Simulation summary

Within HSE06, C4H2N5O6Rb (space group Pc) is found to have a theoretical electronic band gap of 3.98 eV. Within r2SCAN, BaHfN2 (space group P4/nmm) (at 300 K) is found to have a lattice thermal conductivity along the a axis within a single 100 nm grain of 5.8 W m-1 K-1, a grain-interior phonon thermal conductivity parallel to b at 100 nm grain size of 5.8 W m-1 K-1 and a lattice thermal conductivity along the c axis within a single 100 nm grain of 3.1 W m-1 K-1. MgSeO4 (space group I-4) (-1.5% (001) biaxial strain) was studied in MS0, where its volume per atom equals 18.3 Å³ per atom. Within r2SCAN + spin-orbit coupling, hole-type charge carriers in CaMg3O4 (space group Cmmm) is found to have a maximum power factor per unit relaxation time (PF/τ) at 300 K of 13 ×10¹⁰ W/(m K² s), a maximum power factor per unit relaxation time (PF/τ) at 600 K of 37 ×10¹⁰ W/(m K² s) and a maximum power factor per unit relaxation time (PF/τ) at 900 K of 56 ×10¹⁰ W/(m K² s). orthorhombic perovskite BiInO3 (space group Pna2_1) was studied in r2SCANh, where its E_f equals -1.51 eV/atom. Within r2SCAN, Ti3FeCo2 (space group P4/mmm) is found to have an unscreened Drude plasma frequency ħω_p of 4.47 eV, a minimum unscreened plasma energy over polarizations of 4.22 eV, a lowest-energy plasmon of 15.85 eV, a solar-weighted absorptance of an optically thick sample of 47 %, a visible transmittance T_vis at a film thickness of 10 nm of 19 % and a hyperbolic window width of 0.00 eV. BaPtCuGa5 (space group Imm2) was studied in r2SCAN, where its imaginary part of the interband dielectric function at 0.5 eV equals 56, its imaginary part of the interband dielectric function at 0.75 eV equals 49, its imaginary part of the interband dielectric function at 1 eV equals 48, its imaginary part of the interband dielectric function at 1.25 eV equals 40, its imaginary part of the interband dielectric function at 1.5 eV equals 30 and its imaginary part of the interband dielectric function at 2 eV equals 24. Within HSE06, Hf3WN6 (space group Ia-3) is found to have a theoretical minimum direct band gap of 1.96 eV.